formula  space group  method  energy gap at the r²SCANh level [eV]  ΔE_g (smallest vertical gap minus band gap, r²SCANh) [eV]
Mn5GePo3  P4/nmm  r2SCANh  1.04  0.15